We ran DFT-HSE06 on Ag₂CdSiS₂Se₂ [C2] (biaxial ε∥ = -1.6%, (001) plane) and found that its onset of strong absorption (10 per μm) is 3.386 eV, its reflectance at 589 nm is 19.45 %, its refractive index at 589 nm is 2.572, its extinction coefficient at 589 nm is 0.110, its refractive index at 193 nm is 2.276 and its extinction coefficient at 193 nm is 1.435.
We ran DFT-r2SCAN on the 6H-SiC (0001̄)–potassium interface and found that its interface energy is 2.49 J/m².
When PbMn₂Br₆ [C2/m] is calculated with DFT-HSE06, the computed least direct gap is 4.13 eV and the computed band gap with spin-orbit coupling is 3.32 eV.
We ran DFT-r2SCAN on La3PuS4 [C2/m] and found that its electrons per atom (filled shells, S 3p) is 4.4 and its band centre from the Fermi level (filled shells, S 3p) is -4.67 eV.
We ran DFT-r2SCAN on SmCuSi [P6₃/mmc] and found that its states at the Fermi level is 0.45 per eV per atom.
When RbPu₂F₇ [Cmmm] is calculated with DFT-r2SCAN, the energy above hull is 81 meV/atom, the cohesive energy is 5.20 eV/atom, the density is 5.88 g/cm³ and the formation energy with spin-orbit coupling is -3.840 eV/atom.
We ran r²SCAN + SOC on mobile holes (h⁺) in AgHg₂BS₄ [Pmn2₁] (remark: The undoped crystal's own electrons and holes change the coefficient by 10 μV/K or more up to 10¹⁸ per cm³ at 900 K, and the second set's often at heavier doping and lower temperature too. Those values hang on the gap, and on giving electrons and holes the same relaxation time. r2SCAN usually makes a gap too narrow. HSE06 gives these bands a gap of 1.63 eV) and found that its highest power factor over relaxation time (300 K) is 9.4 ×10¹⁰ W/(m K² s), its highest power factor over relaxation time (600 K) is 22 ×10¹⁰ W/(m K² s) and its highest power factor over relaxation time (900 K) is 31 ×10¹⁰ W/(m K² s).
When Ti₉In₃C₂ [P3̄m1] is calculated with DFT-r2SCAN, the electrons per atom (filled shells, C 2p) is 3.4 and the band centre from the Fermi level (filled shells, C 2p) is -3.72 eV.
When HfCd [P4/nmm] is calculated with DFT-r2SCAN, the width of hyperbolic range is 0.00 eV and the mean interband ε2 from 800 to 2500 nm is 30.
We ran DFT (LDA) on Ta8ZrNb [P-1] (remark: doubtful: it includes the strain energy of another functional's geometry) and found that its energy of mixing from Ta4Nb and Ta4Zr in the I4/m structure is 11.42 meV/atom.
We ran DFT-PBEsol on Y₄As₃ [R3̄m] (at 4 GPa) and found that its volume is 24.4 Å³/atom.
We ran r²SCAN+rVV10 on Pb2CdO2IBr [Cm] and found that its field gradient Vzz (Br) is -5.82 ×10²¹ V/m², its field gradient's asymmetry (Br) is 0.98, its quadrupole coupling size (Br) is 43.4 MHz and its highest NQR line (Br) is 24.9 MHz.
When cubic CaVO3 [Pm-3m] is calculated with DFT-PBEsol (remark: doubtful: the k-mesh, or the interpolation on it, may be too coarse), the spin polarisation near the Fermi level is 9.32 % and the largest spin moment on one atom is 0.206 μB.
We ran DFT-r2SCAN on ScPdPtAu [I-4m2] (remark: metallic, and in good metals electrons carry most of the heat) and found that its bulk over shear modulus is 2.58, its longitudinal sound speed is 4.33 km/s, its transverse sound speed is 2.19 km/s, its mean sound speed is 2.45 km/s, its Debye temperature is 287 K and its minimum lattice thermal conductivity is 0.75 W/(m K).
We ran DFT-r2SCAN on CaAu5In2 [Immm] and found that its unscreened plasma energy of free electrons is 5.56 eV, its least unscreened plasma energy over polarisations is 5.04 eV, its lowest plasmon is 8.84 eV, its plasmonic quality −ε1/ε2 at 633 nm is 1.1, its sunlight absorbed by an opaque piece is 26 % and its daylight through a 10 nm film is 28 %.
We ran DFT-r2SCAN on TiCu4Zn [F-43m] and found that its electrons per atom (filled shells, Ti 3d) is 3.0, its band centre from the Fermi level (filled shells, Ti 3d) is -1.94 eV, its electrons per atom (filled shells, Cu 3d) is 9.7, its band centre from the Fermi level (filled shells, Cu 3d) is -3.36 eV, its electrons per atom (filled shells, Zn 3d) is 10 and its band centre from the Fermi level (filled shells, Zn 3d) is -7.37 eV.
When Al(Be) in SiS2-type BeCl₂ (at the allowed chemical potentials that minimize its formation energy) is calculated with r²SCAN+rVV10 with HSE06 band edges, the formation energy with Fermi level in mid gap is 1.26 eV.
We ran DFT-r2SCAN on HfTaCP [R3m] and found that its computed band gap is 0.00 eV.
When neutral V(Ti) in ZrTiSi₂Se₂ [P4mm] (48-atom cell, chemical potentials of the pure elements) is calculated with DFT-PBEsol (remark: doubtful), the defect formation energy is 3.74 eV.
When Sr₂WN₃ [P1̄] (at 600 kelvin) is calculated with DFT-r2SCAN, the lattice thermal conductivity (a) is 1.5 W/(m K), the lattice thermal conductivity (b) is 1.8 W/(m K) and the lattice thermal conductivity (c) is 1.9 W/(m K).
When electrons in orthorhombic Ba2SiO4 [Pnma] is calculated with r²SCAN + SOC, the highest power factor over relaxation time (300 K) is 5.2 ×10¹⁰ W/(m K² s), the highest power factor over relaxation time (600 K) is 20 ×10¹⁰ W/(m K² s) and the highest power factor over relaxation time (900 K) is 36 ×10¹⁰ W/(m K² s).
We ran DFT-r2SCAN on Ba₂BiCu₄O₈ [Cmmm] and found that its nearest neighbours (Cu–O) is 1.81 Å, its nearest neighbours (Bi–O) is 2.49 Å and its nearest neighbours (Ba–O) is 2.77 Å.
We ran r²SCAN + SOC on mobile holes (h⁺) in LuBiO₃ [C2/c] (remark: The holes are so heavy that they may hop rather than move in bands, which the calculation assumes) and found that its Seebeck coefficient at 900 K (doping 1e+18 per cm³) is 858 μV/K, its Seebeck coefficient at 900 K (doping 1e+19 per cm³) is 660 μV/K, its Seebeck coefficient at 900 K (doping 1e+20 per cm³) is 461 μV/K and its Seebeck coefficient at 900 K (doping 1e+21 per cm³) is 262 μV/K.
When Pb3CdSe4 [C2/m] is calculated with DFT (LDA), the volume is 25.8 Å³/atom.